First-principles data

r²SCAN predicts that O₇SrV₂Zn (P2₁/c) (T = 300 K) has a frequency below which heat is carried in 100 nm grains (50%) of 55 cm-1 and a frequency below which heat is carried in 100 nm grains (90%) of 171 cm-1.
r²SCAN predicts that LiAuF6 (R-3) (at 300 K) has a frequency below which heat is carried in 100 nm grains (50%) of 49 cm-1 and a frequency below which heat is carried in 100 nm grains (90%) of 219 cm-1.
r²SCAN gives Mg2Al3CrS8 (R-3m) (at 600 K) a frequency below which heat is carried in 100 nm grains (50%) of 88 cm-1 and a frequency below which heat is carried in 100 nm grains (90%) of 254 cm-1.
r2SCAN+rVV10 predicts that Ge₂Rb₂S₅ (C2/c) (T = 300 K) has a frequency below which heat is carried in 100 nm grains (50%) of 23 cm-1 and a frequency below which heat is carried in 100 nm grains (90%) of 75 cm-1.
r2SCAN+rVV10 gives alpha-zinc chloride (T = 300 K) a frequency below which heat is carried in 100 nm grains (50%) of 40 cm-1 and a frequency below which heat is carried in 100 nm grains (90%) of 98 cm-1.
r²SCAN predicts that ordered Mg₀.₇₅Zn₀.₂₅S (P4̄3m) (T = 600 K) has a frequency below which heat is carried in 100 nm grains (50%) of 85 cm-1 and a frequency below which heat is carried in 100 nm grains (90%) of 186 cm-1.
r²SCAN gives AlCu₂O₄Sc (P3̄m1) (T = 300 K) a frequency below which heat is carried in 100 nm grains (50%) of 147 cm-1 and a frequency below which heat is carried in 100 nm grains (90%) of 356 cm-1.
r2SCAN+U gives BaO₈S₂V (R3̄) (T = 600 K) a frequency below which heat is carried in 100 nm grains (50%) of 58 cm-1 and a frequency below which heat is carried in 100 nm grains (90%) of 192 cm-1.
r²SCAN gives NaP₂ (C2/m) (T = 600 K) a frequency below which heat is carried in 100 nm grains (50%) of 88 cm-1 and a frequency below which heat is carried in 100 nm grains (90%) of 453 cm-1.
r2SCAN+U predicts that gadolinium chromium borate (R32) (T = 300 K) has a frequency below which heat is carried in 100 nm grains (50%) of 119 cm-1 and a frequency below which heat is carried in 100 nm grains (90%) of 287 cm-1.
r2SCAN+U predicts that mullite-type LaMn₂O₅ (T = 300 K) has a frequency below which heat is carried in 100 nm grains (50%) of 84 cm-1 and a frequency below which heat is carried in 100 nm grains (90%) of 252 cm-1.
r2SCAN+U predicts that Bi₃CoO₇ (Ama2) (T = 300 K) has a frequency below which heat is carried in 100 nm grains (50%) of 47 cm-1 and a frequency below which heat is carried in 100 nm grains (90%) of 221 cm-1.
r²SCAN gives CaFSbZn (P4/nmm) (T = 300 K) a frequency below which heat is carried in 100 nm grains (50%) of 53 cm-1 and a frequency below which heat is carried in 100 nm grains (90%) of 201 cm-1.
r²SCAN gives BaO₆PdPt (P312) (T = 600 K) a frequency below which heat is carried in 100 nm grains (50%) of 70 cm-1 and a frequency below which heat is carried in 100 nm grains (90%) of 251 cm-1.
r2SCAN+rVV10 gives B1 barium telluride (T = 600 K) a frequency below which heat is carried in 100 nm grains (50%) of 56 cm-1 and a frequency below which heat is carried in 100 nm grains (90%) of 88 cm-1.
r²SCAN predicts that B₄Ba₅O₁₄Te (P4/mnc) (T = 300 K) has a frequency below which heat is carried in 100 nm grains (50%) of 52 cm-1 and a frequency below which heat is carried in 100 nm grains (90%) of 304 cm-1.